compound & symmetry & system & method & remark & result \\
\hline
BaAgZn$_{2}$ & R$\bar{3}$m, #166 & - & r²SCAN & - & intrinsic resistivity at 300 K 42.1 μΩ cm \\
La$_{2}$HgGe$_{2}$ & P4/mbm, #127 & - & r²SCAN & - & ρλ product along the least favorable axis 28.3 ×10⁻¹⁶ Ω m² \\
I4/mmm MoSi2(110) on C2/c BiO2(111) & - & - & r2SCAN+rVV10 & this method failed a lab check: work of separation & ideal work of separation 4.06 J/m2 \\
LiAgOsBr$_{6}$ & P$\bar{3}$1c, #163 & - & HSE & - & calculated VBM–CBM gap 1.14 eV \\
NiPd$_{2}$Pt & C2/m, #12 & - & r²SCAN & - & E$_{f}$ -0.03 eV atom⁻¹ \\
RbZn(HSeO3)2Cl & P2/c & electrons & HSE06 + spin-orbit coupling & - & 900 K Seebeck coefficient when doped to 1e+18 carriers per cubic centimeter -675 uV/K; 900 K Seebeck coefficient when doped to 1e+19 carriers per cubic centimeter -477 uV/K; 900 K Seebeck coefficient when doped to 1e+20 carriers per cubic centimeter -284 uV/K; 900 K Seebeck coefficient when doped to 1e+21 carriers per cubic centimeter -126 uV/K \\
cubic Ge(110) with a cubic TiPtGe(110) overlayer & - & - & r2SCAN+rVV10 & - & ideal work of separation 3.10 J/m2; d$_{min}$ (film–substrate) 2.50 angstrom; interface dipole potential step ΔV 0.202 eV \\
Ta12V & R-3m & - & r²SCAN & - & ⟨q$_{Bader}$⟩(Ta) -0.02 e; ⟨q$_{Bader}$⟩(V) 0.20 e \\
Cs$_{2}$Na$_{2}$TiTe$_{4}$ & C222, #21 & - & HSE & - & calculated VBM–CBM gap 2.07 eV \\
CuNbO$_{3}$ & C2/m, #12 & - & HSE & - & a-axis lattice thermal conductivity at 300 K (BTE, HSE06) 2.75 W m-1 K-1; κ$_{lat}$ along the b axis at 300 K from the phonon Boltzmann equation in HSE06 2.07 W m-1 K-1; c-axis lattice thermal conductivity at 300 K from the Boltzmann transport equation with HSE06 3.12 W m-1 K-1; phonon mean-free-path at a normalised accumulated thermal conductivity of 0.5 at 300 K (Peierls–Boltzmann equation, HSE06) 26.5 nm; average lattice thermal conductivity without isotope scattering at 300 K from the Boltzmann transport equation using HSE06 2.69 W m-1 K-1; HSE06-BTE ratio of four-phonon to total scattering for heat-conducting modes at T = 300 K 14.0 % \\
2H-NbS2 & P63/mmc & F substituting for S, 1 in 16 & HSE & doubtful: it includes the strain energy of another functional's geometry & energy of substitution -2.49 eV \\
CsRbSnCl$_{6}$ & P312, #149 & - & r2SCAN+rVV10 & - & E$_{f}$ -1.74 eV atom⁻¹ \\
Mg4TiNb3N8 & R-3m & - & r²SCAN & - & magnitude of the Nb quadrupole coupling constant 23.3 MHz; position of the highest-frequency peak in the niobium NQR spectrum 3.83 MHz \\
Na$_{8}$GeAs$_{4}$ & Fd$\bar{3}$m, #227 & missing sodium atom, 16c site at fractional coordinates (0, 0, 0), growth optimized for forming this defect & r2SCAN with HSE06 band edges & further charges may be stable & formation energy (E$_{F}$ = E$_{g}$/2) 0.86 eV \\
CsLiVCl6 & P312 & - & r2SCAN+U+rVV10 & - & distance between the nearest vanadium and chlorine atoms 2.32 angstrom; distance between the nearest lithium and chlorine atoms 2.50 angstrom; distance between the nearest cesium and chlorine atoms 3.41 angstrom \\
SnB$_{2}$O$_{3}$F$_{2}$ & P31m, #157 & substitutional beryllium impurity at the boron site & r2SCAN+rVV10 with HSE06 band edges & further charges may be stable & photoluminescence linewidth at 300 K for recombination of a conduction-band electron with the defect in charge state 0 0.76 eV \\